First-principles data

Within DFT (LDA), YTe (yttrium telluride) (#187) is found to have a volume of the conventional unit cell (Z = 1) of 55.40 Å³.
Ba$_{2}$FeIr$_{3}$O$_{12}$ (barium iron iridium oxide) (#166) was studied in DFT-r2SCAN, where its volume of the conventional unit cell (hexagonal axes) equals 722.5 Å³ and its number of atoms in the cell equals 54.
Within DFT-r2SCAN, Co$_{8}$TiMn$_{3}$Ga$_{4}$ intermetallic (#221) is found to have a volume of the conventional unit cell (Z = 1) of 187.4 Å³.
MgZnGe$_{4}$O$_{10}$ (#5) was studied in DFT-PBEsol, where its volume of the conventional unit cell equals 363.3 Å³, its number of formula units Z equals 2 and its volume per atom equals 11.35 Å³.
Within PBE+D3(BJ), Sb$_{4}$Ga$_{2}$Se$_{6}$Te$_{3}$ (#8) is found to have a volume of the conventional unit cell (30 atoms) of 784.3 Å³.
ordered Sn$_{1.5}$Ge$_{1.5}$As$_{4}$ (#146) was studied in DFT-PBE, where its volume of the conventional unit cell (hexagonal axes, 42 atoms) equals 1096 Å³.
Within MACE-MPA-0 (machine-learned potential), CaO (calcium oxide) is found to have a volume of the conventional unit cell (8 atoms) of 112.8 Å³ and a volume per atom of 14.11 Å³.
WTa$_{5}$Ag$_{2}$ intermetallic (#115) was studied in DFT-r2SCAN, where its volume of the conventional unit cell (8 atoms) equals 139.2 Å³ and its volume per atom equals 17.40 Å³.
ScInGaCrO$_{6}$ (#146) was studied in PBE0, where its volume of the conventional unit cell (hexagonal axes, Z = 3) equals 325.7 Å³ and its volume per atom equals 10.86 Å³.
Within DFT-r2SCAN, PrH$_{3}$ (praseodymium hydride) (#198) is found to have a volume of the conventional unit cell (16 atoms) of 168.5 Å³ and a volume per atom of 10.53 Å³.
AgFeCl$_{3}$I (#1) was studied in DFT-PBEsol, where its volume of the conventional unit cell (Z = 1) equals 180.3 Å³.
ScCo2Si2 (I4/mmm) was studied in DFT-PBEsol, where its volume of the conventional unit cell (Z = 2) equals 132.5 Å³ and its volume per atom equals 13.25 Å³.